formula & symmetry & theory & volume of the unit cell [Å³] & number of atoms in the cell \\
\hline
CrVO4-type gallium phosphate & Cmcm, #63 & DFT-PBEsol & 249.0 & 24 \\